{"formula": "ordered CaSn₀.₅Ge₀.₅Se₂", "sg": "P2/m", "case": "under biaxial strain of -0.75% in the (001) plane", "xc": "r2SCAN", "unit-cell parameter a [angstrom]": 7.183, "b [angstrom]": 4.143, "c [angstrom]": 7.314, "mass per unit volume [g/cm^3]": 4.742, "mean NN distance [angstrom]": 2.932, "shortest Ca–X distance (X in the first shell) [angstrom]": 2.921}
{"formula": "AlB2-type YSi₂ (101̄0) on an orthorhombic Ag₂SO₄ (111) substrate, coincidence cell 2", "xc": "r2SCAN+rVV10 with HSE06 band edges", "remark": "this method failed a lab check: a barrier's change between two metals on one substrate", "Schottky barrier height for electrons [eV]": 1.36, "Schottky barrier height for holes [eV]": 1.81}
{"formula": "PrSc₃(BO₃)₄", "sg": "C2/c", "xc": "r2SCAN", "phonon free energy Fph(50 K) [meV atom⁻¹]": 97, "phonon free energy Fph(100 K) [meV atom⁻¹]": 96, "phonon free energy Fph(200 K) [meV atom⁻¹]": 89, "phonon free energy Fph(298 K) [meV atom⁻¹]": 77, "phonon free energy Fph(600 K) [meV atom⁻¹]": 7, "phonon free energy Fph(1000 K) [meV atom⁻¹]": -136}
{"formula": "Ti₂Pd₉Pt", "sg": "P4/mmm", "xc": "r2SCAN", "average Bader charge of Ti [e]": 1.59, "average Bader charge of Pd [e]": -0.32, "average Bader charge of Pt [e]": -0.31}
{"formula": "orthorhombic YFeO₃ (100) covered by ferroelectric orthorhombic HfO₂ (110)", "xc": "r2SCAN+rVV10", "W_sep [J m-2]": 2.41, "minimum interfacial distance [angstrom]": 1.98, "interfacial dipole energy [eV]": 0.00}
{"formula": "ZrPtSi", "sg": "F4̄3m", "case": "temperature: 300, bands: hse06, carriers: holes, doping: 19", "xc": "AMSET (r2SCAN's bands fitted to HSE06's, with spin-orbit coupling)", "relative contribution of polar optical phonons to hole scattering in the pure crystal at 300 K [%]": 79, "intrinsic hole–polar-phonon scattering rate at 300 K [per ps]": 19.6, "AMSET electrical conductivity at 300 K for a hole concentration of 10¹⁹ cm⁻³ [S/cm]": 129, "AMSET-predicted Seebeck coefficient α at nh = 10¹⁹ cm⁻³ and T = 300 K [μV K⁻¹]": 343}
{"formula": "Na₃B₃O₅(OH)₂", "sg": "Pnma", "xc": "r2SCAN", "H 1s orbital occupancy per atom": 0.4, "occupied H 1s band center relative to the valence band maximum [eV]": -6.21, "B 2p orbital occupancy per atom": 1.1, "occupied B 2p band center relative to the valence band maximum [eV]": -4.90, "O 2p orbital occupancy per atom": 5.0, "occupied O 2p band center relative to the valence band maximum [eV]": -2.87}
{"formula": "2H-SiC", "sg": "P63mc", "case": "+1.2% uniaxial strain along [1-100]", "xc": "rSCAN", "strain energy [meV atom⁻¹]": 2.298, "stress along the uniaxial loading direction (positive for tension) [GPa]": 6.079}
{"formula": "CsSrP", "sg": "R3̄m", "xc": "PBEsol", "heat of formation [eV atom⁻¹]": -0.45}
{"formula": "C₁₃H₉N₃O₅", "sg": "P2₁", "xc": "r2SCAN+rVV10", "shortest H–N bond length [angstrom]": 1.01, "shortest C–H bond length [angstrom]": 1.08, "shortest O–N bond length [angstrom]": 1.22, "shortest C–O bond length [angstrom]": 1.23, "smallest carbon–carbon separation d_min [angstrom]": 1.38}
{"formula": "InO", "sg": "I4/mmm", "case": "F_{O}", "xc": "HSE06", "(+/0) CTL above the VBM [eV]": 1.61, "donor ionization energy (+/0) [eV]": 0.02}
{"formula": "amorphous Zr₀.₃₅Hf₀.₂₅La₀.₂₅Ti₀.₁₅O₁.₈₇₅", "xc": "r2SCAN+rVV10", "remark": "a learned potential made the glass; this method failed its lab check; its conductivities tend to be low", "harmonic Allen-Feldman heat conductivity at 300 K [W m⁻¹ K⁻¹]": 0.833, "thermal diffusivity at 300 K [mm²/s]": 0.349}
{"formula": "TiMo₂TaSi₄", "sg": "Pmm2", "case": "+3% [010] uniaxial strain, lateral dimensions fixed", "xc": "PET-OMAD-S (machine-learned potential)", "strain energy [meV atom⁻¹]": 13.85, "stress along the uniaxial loading direction (positive for tension) [GPa]": 9.694}
{"formula": "Tl₂ReI₄Cl₂", "sg": "C2/m", "xc": "r2SCAN+rVV10", "computed E_gap [eV]": 1.21}
{"formula": "In₂SeS₂", "sg": "I4₁md", "case": "(110) slab, In-terminated, with half a layer of S and Se beneath, from the bulk band edges", "xc": "r2SCAN+rVV10", "surface ionization energy [eV]": 6.06}
{"formula": "chalcopyrite ZnGeP₂", "xc": "r2SCAN", "average linear coefficient of thermal expansion (CTE) at 1000 K [ppm/K]": 7.5, "average linear coefficient of thermal expansion (CTE) at 1300 K [ppm/K]": 7.6}
{"formula": "Cu₂FeGa", "sg": "P4/mmm", "xc": "r2SCAN", "slope of ln(magnetic moment) vs. ln(volume)": 1.13, "inverse volume compressibility [GPa]": 144}
{"formula": "CuC₄N₁₀H₁₀Br₂", "sg": "P1̄", "xc": "r2SCAN+rVV10", "energy above hull (E_hull) [meV atom⁻¹]": 252, "cohesive energy of the solid [eV atom⁻¹]": 4.11, "mass per unit volume [g/cm^3]": 2.47}
{"formula": "CaTaWO₆", "sg": "P4₂nm", "xc": "r2SCAN+U", "conduction-band effective mass [m₀]": 2.50}
{"formula": "Hg₂BeTe₃", "sg": "Cmc2₁", "case": "(010) slab, Te-terminated, with Be beneath, from the bulk band edges", "xc": "HSE06", "surface ionization energy [eV]": 5.35}
{"formula": "PrCoSi", "sg": "P4/nmm", "xc": "a learned potential, on slabs that it relaxed and DFT didn't", "average surface energy of the equilibrium crystal shape from slabs relaxed with a machine-learned potential rather than DFT [J m-2]": 1.24, "Wulff area fraction of the main facet family from slabs relaxed with a machine-learning potential but not with DFT [%]": 42, "equilibrium morphology flatness from MLFF-optimised slabs without DFT re-optimisation": 1.99, "elongation of the Wulff polyhedron based on surface slabs relaxed by a machine-learned force field instead of DFT": 1, "sphericity Ψ of the Wulff construction from slabs optimized with a machine-learned interatomic potential and not with DFT": 0.86}
{"formula": "BaZn₂O₃", "sg": "Immm", "xc": "r2SCAN", "highest polar longitudinal optical phonon frequency [1/cm]": 607}
{"formula": "Fe₂AsTe₃", "sg": "Pm", "xc": "r2SCAN", "shortest Fe–As bond length [angstrom]": 2.39, "shortest Fe–Te bond length [angstrom]": 2.53}
{"formula": "zinc blende BeO", "xc": "r2SCAN", "average ħω_LO [meV]": 137}
{"formula": "MgFe₂B₆", "sg": "Immm", "xc": "r2SCAN", "magnetic moment [Bohr magnetons per atom]": 0.00}
{"formula": "V2CrB6", "sg": "P6/mmm", "xc": "r2SCAN", "computed E_gap [eV]": 0.00}
{"formula": "Mg₂BN₂F", "sg": "P6̄m2", "xc": "r2SCAN+rVV10", "rigidity modulus [GPa]": 29, "elastic modulus [GPa]": 79}
{"formula": "Hg₂SiTe₄", "sg": "I4̄2m", "xc": "r2SCAN+rVV10", "rigidity modulus [GPa]": 13, "elastic modulus [GPa]": 34}
{"formula": "Li₃Cr₂UTe₆", "sg": "C2/m", "xc": "r2SCAN+rVV10", "saturation magnetic polarisation Js [T]": 0.35, "Fermi-level spin polarization [%]": 100}
{"formula": "BiTiTaO₆", "sg": "P3̄1c", "case": "(101̄0) slab, terminated by half a layer of Bi₂O₄, with TiTa beneath, from the bulk band edges", "xc": "r2SCAN", "surface ionization energy [eV]": 5.52}
{"formula": "Sn3SbTe2", "sg": "Immm", "case": "(103) surface", "xc": "r2SCAN+rVV10", "work function Φ [eV]": 4.53}
{"formula": "CdCl2-type NiCl2", "sg": "R-3m", "case": "on the r2SCAN+U+rVV10 structure", "xc": "r2SCAN+U+rVV10 with independent particles and HSE06's gap", "electronic dielectric constant": 3.70}